Calculated properties

- CrTi5ZrN7 in I4mm: MACE-MPA-0 (machine-learned potential) volume of the conventional unit cell (28 atoms) 279.2 Å³
- Cs5Pt4Tl in P-42m: r²SCAN volume of the conventional unit cell 516.3 Å³, number of formula units Z 1, volume per atom 51.63 Å³